Simulation summary

At the r2SCAN+rVV10 level, BiZr2Se6 (No. 12) shows a perceptual lightness L* of 68, an a* (CIELAB colour) of 3, a yellowness (b*) of 2 and a C* value in CIELAB color space of 4.
At the SCAN level, Pb3Cd2S5 (No. 12) shows a theoretical VBM–CBM gap of 1.1 eV.
According to r2SCAN+U shifted to the HSE06 gap, FrCoFeF6 (Imma) has a theoretical blueshift of the absorption onset from the bandgap of 1.43 eV, an energy at which direct absorption first reaches 10 per micrometre of 4.69 eV, a 589 nm absorption coefficient due to k-conserving transitions of 0.00 per μm and an ideal solar cell efficiency for a 0.5 μm thick absorber with direct absorption only of 0.8 %.
At the r2SCAN+rVV10 level, Sr3GeS4 (Pmn21) shows a principal EFG component V_zz at the Ge site of 14.9 ×10²¹ V/m², an EFG asymmetry parameter η at the Ge site of 0.55, a Ge NQCC (absolute value) of 70.6 MHz and a position of the highest-frequency peak in the germanium NQR spectrum of 11.5 MHz.
At the r²SCAN level, Sm2Ti3O9 (No. 165) (remark: 4f moments left out) shows a total magnetic moment per atom of 0.0 μB/atom.
At the r²SCAN level, HoCuPb (No. 194) shows a dip position in the reflection spectrum of 470 nm and a reflectance at the dip of 40 %.
According to r²SCAN, LaTiTaO6 (No. 33) has an effective longitudinal optical phonon frequency of 76 meV.
According to r²SCAN, Os-189 Mossbauer data on Cs3OsF7 (No. 127) has an isomer shift δ at the Os site referred to the iridium-189 source of 1.47 mm/s.
At the r²SCAN level, Pd4Pt4Ga (No. 139) shows a real part of the relative permittivity at 633 nm of -16 and an ε_2 at 633 nm of 18.
At the r2SCAN+U level, InGaV2O6 (No. 146) shows a theoretical VBM–CBM gap of 1.3 eV.
At the r²SCAN level, the (1 1 -1) face of TlV3O9 (No. 15) shows a surface energy of 0.6 J/m².
According to r²SCAN, Mg replacing Sr in SrRu2O6 (No. 162) (x_Mg = 25%) has a theoretical energy of the lowest unoccupied state relative to the highest occupied state of 0.000 eV.
At the PBEsol level, BaCaMgTe3 (No. 63) shows a lowest q = 0 optical phonon frequency ν_opt (minus sign if imaginary) of 24.68 cm-1, an ε_∞ (isotropic average) of 6.883 and a long-wavelength refractive index n_∞ averaged over polarisation directions of 2.623.
According to r2SCAN+rVV10 shifted to the HSE06 gap, C16H14N2O10 (No. 2) has an index of refraction at 589 nm along a principal axis tilted 52° from b of 1.53, an index of refraction at 589 nm along a principal axis tilted 43° from a of 1.84 and a refractive index at 37° from [001] at a wavelength of 589 nm of 2.32.
According to r2SCAN and r2SCAN+rVV10, W2SeS3 (No. 187) has a max. EO coefficient r_ij of 0.08 pm/V, a largest EO figure of merit n³r of 4.27 pm/V and a highest n³r normalized by the relative permittivity in the field direction of 0.32 pm/V.
According to r²SCAN, Pd2Au3Al2 (No. 12) has an absorption cross section per unit volume of a small sphere in water from 400 to 700 nm of 26 μm²/μm³ and an absorption cross section per unit volume of a small sphere in water from 700 to 1350 nm of 3.5 μm²/μm³.
At the r2SCAN+rVV10 level, P6222 TaGe2(0001) on a P63/mmc Cr2AlC(0001) substrate shows a separation work of 5.21 J/m², a shortest interfacial contact distance of 2.51 Å and a work function of TaGe2 minus that of Cr2AlC of -0.22 eV.
According to r2SCAN+rVV10, CsEu2I5 (No. 14) has a DOS-weighted average of E − E_VBM over occupied I 5p states of -3.68 eV.
At the r2SCAN+rVV10 level, ZnSbCl7 (C2) shows a crystallographic density D_x of 3.07 g/cc, a formation energy ΔE_cp relative to the most competing phases of 9 meV/atom and a cohesion energy of 2.59 eV atom⁻¹.
According to r2SCAN+rVV10, an ultrathin sheet of CrSCl (chromium sulfide chloride) (two monolayers in the same orientation, chlorine above chlorine) has a cell parameter a of 3.420 Å, an avg. NN distance r_NN of 2.379 Å, a separation of the outermost nuclei along the surface normal of 8.594 Å and a center-to-center interlayer distance of 5.860 Å.
Experimentally, CrF3 (rhombohedral VF3 type, R-3c) has an ordered moment of 3 μB (for Cr, neutron diffraction). At the r2SCAN+U level, CrF3 (chromium trifluoride) (No. 63) shows a largest site-resolved magnetic moment of 2.40 Bohr magnetons, a saturation magnetization of 0.00 T and an energy by which FM order is favored over the best competing order of -11 meV per magnetic atom.
At the r²SCAN level, ScZr2Zn2 (Cmcm) shows a principal EFG component V_zz at the Sc site of -1.87 ×10²¹ V/m², an EFG asymmetry parameter η at the Sc site of 0.57, a Sc NQCC (absolute value) of 9.93 MHz and a position of the highest-frequency peak in the scandium NQR spectrum of 2.06 MHz.
According to HSE06 + SOC, electron transport in BiCuSe2 (No. 62) has a Seebeck coefficient at 300 K and a carrier concentration of 1e+18 cm⁻³ of -519 μV K⁻¹, a Seebeck coefficient at 300 K and a carrier concentration of 1e+19 cm⁻³ of -330 μV K⁻¹, a Seebeck coefficient at 300 K and a carrier concentration of 1e+20 cm⁻³ of -187 μV K⁻¹ and a Seebeck coefficient at 300 K and a carrier concentration of 1e+21 cm⁻³ of -79 μV K⁻¹.
At the r2SCAN+rVV10 level, SiBiP (No. 156) shows a modulus of rigidity (G) of 20.2 GPa, a Young's modulus E of 52.4 GPa, a Poisson ratio (ν) of 0.29, a crystallographic density D_x of 5.99 g/cc, an incompressibility K of 35.0 GPa and a universal anisotropy index (5G_V/G_R + K_V/K_R − 6) of 14.